We ran r2SCAN + spin-orbit coupling on Ca3AlP3 (space group Cmce, No. 64) and found that its valence spin splitting is 0.00 meV, its valence spin splitting coefficient α is 0.00 eV Å, its conduction spin splitting is 0.00 meV and its conduction spin splitting coefficient α is 0.00 eV Å.
We ran r2SCAN + spin-orbit coupling on VOF3 (space group Pm, No. 6) and found that its valence spin splitting is 0.00 meV and its conduction spin splitting is 0.00 meV.